Computed values

Bi1 Ge1 Rb1 S4 [P21/c] by PBE+D3 → E_f -0.70 eV atom⁻¹
K2IrCl2Br4 [I4/mmm] by SevenNet-0 (machine-learned potential) → E_f -1.16 eV atom⁻¹
SrGa2Ge2O8 [P21/c] by r2SCAN → E_f -2.21 eV atom⁻¹
As3 S1 Sc4 [Cmmm] by r2SCAN → E_f -1.75 eV atom⁻¹
Cu8Se3S3 [R-3m] by r2SCAN → E_f -0.16 eV atom⁻¹
Zr5GaBi [C2/m] by r2SCAN → E_f -0.35 eV atom⁻¹
Ti-Au-Sn compound Ti8AuSn2 [C2/m] by r2SCAN → E_f -0.30 eV atom⁻¹
Ba2YGaTe5 (barium yttrium gallium telluride) [Cmc21] by r2SCAN+rVV10, corrected for spin-orbit coupling → E_f -1.54 eV atom⁻¹
Ca4Zr4O11 (calcium zirconium oxide) [Amm2] by WC (remark: doubtful: it includes the strain energy of another functional's geometry) → E_f -3.28 eV atom⁻¹
GaN4 (gallium nitride) [C2/m] by LDA (remark: doubtful: it includes the strain energy of another functional's geometry) → E_f 0.15 eV atom⁻¹
Sc-Pd-Sn compound ScPd4Sn [C2/m] by r2SCAN → E_f -0.70 eV atom⁻¹
Al1 La1 Se1 Te1 [Pm], 3/3 superlattice by r2SCAN → E_f -1.37 eV atom⁻¹
Sn0.889Hf0.111Se2 [P-3m1], randomly mixed alloy by r2SCAN+rVV10 → E_f -0.55 eV atom⁻¹
Ca1 Cu2 Se4 Si1 [I-42m] by LDA → E_f -0.67 eV atom⁻¹
S8 Sn1 Ti1 W1 Zr1 [P-1] by HSE06 → E_f -0.96 eV atom⁻¹
CsLiYTe3 (cesium lithium yttrium telluride) [Cmcm] by optB86b-vdW → E_f -1.14 eV atom⁻¹